With r2SCAN+rVV10, we obtain for monoclinic Y4SnAsSe2 (space group P2/m, no. 10) a shear modulus of 47.5 GPa, a Young's modulus of 117 GPa, a Poisson ratio of 0.23, a density of 5.74 g/cm³, a hydrostatic bulk modulus of 73.7 GPa and a universal anisotropy index of 0.79.
With r2SCAN+rVV10, we obtain for hexagonal Cs3In2Br9 (space group P6_3/mmc, no. 194) a shear modulus of 8.1 GPa, a Young's modulus of 20.6 GPa, a Poisson ratio of 0.28, a density of 4.60 g/cm³, a hydrostatic bulk modulus of 15.4 GPa and a universal anisotropy index of 0.46.
Calculations on tetragonal Zr4GaGe (space group I422, no. 97) with r²SCAN yield a shear modulus of 77.4 GPa, a Young's modulus of 191 GPa, a Poisson ratio of 0.23, a density of 6.96 g/cm³, a hydrostatic bulk modulus of 119 GPa and a universal anisotropy index of 0.21.
Calculations on Ti6ZnSn (space group P-6m2) with r²SCAN yield a shear modulus of 43 GPa and a Young's modulus of 115 GPa.
Calculations on tetragonal ScRhPdGa (space group I-4m2, no. 119) with r²SCAN yield a shear modulus of 61.6 GPa, a Young's modulus of 164 GPa, a Poisson ratio of 0.33, a density of 8.79 g/cm³, a hydrostatic bulk modulus of 161 GPa and a universal anisotropy index of 1.1.
With r²SCAN, we obtain for monoclinic Pd8Pt2Ga (space group C2/m, no. 12) a shear modulus of 50.8 GPa, a Young's modulus of 140 GPa, a Poisson ratio of 0.38, a density of 13.3 g/cm³, a hydrostatic bulk modulus of 199 GPa and a universal anisotropy index of 1.6.
With r²SCAN, we obtain for rhombohedral Th3N4 (space group R-3m, no. 166) a shear modulus of 51.7 GPa, a Young's modulus of 140 GPa, a Poisson ratio of 0.35, a density of 10.5 g/cm³, a hydrostatic bulk modulus of 146 GPa and a universal anisotropy index of 3.5. Experiment gives Th3N4 (R-3m) a density of 10.5 g/cm³ (α).
With r²SCAN, we obtain for orthorhombic CrO2 (space group Pbcn, no. 60) a shear modulus of 128 GPa and a Young's modulus of 326 GPa.
With r²SCAN, we obtain for Lu2Pd2Pb (space group P4/mbm) a shear modulus of 30.9 GPa, a Young's modulus of 83.8 GPa, a Poisson ratio of 0.36, a density of 12 g/cm³, a hydrostatic bulk modulus of 96.4 GPa and a universal anisotropy index of 0.27.
With r²SCAN, we obtain for cubic WMo2Tc (space group Fm-3m, no. 225) a shear modulus of 132 GPa and a Young's modulus of 344 GPa.
With r²SCAN, we obtain for tetragonal K5Pr4Si4O16F (space group I-4, no. 82) a shear modulus of 44.8 GPa, a Young's modulus of 117 GPa, a Poisson ratio of 0.30, a density of 4.48 g/cm³, a hydrostatic bulk modulus of 97.9 GPa and a universal anisotropy index of 0.30.
Calculations on BiInTa2O8 (space group P-1) with r²SCAN yield a shear modulus of 69.4 GPa, a Young's modulus of 180 GPa, a Poisson ratio of 0.30, a density of 8.83 g/cm³, a hydrostatic bulk modulus of 146 GPa and a universal anisotropy index of 0.28.